With HSE06, we obtain for AgAl3Bi2Se2 [P-4m2] (P = 3 GPa) a computed energy gap of 0.56 eV.
With EV93, we obtain for Ti4NiPt [P4/nmm] (2 + 2 superlattice) a computed energy gap of 0.00 eV.
With HSE06, we obtain for WTi2O6 [C2] a computed energy gap of 0.00 eV.
With r2SCAN+D3(BJ), we obtain for Te2P2S [C2/m] a computed energy gap of 0.52 eV.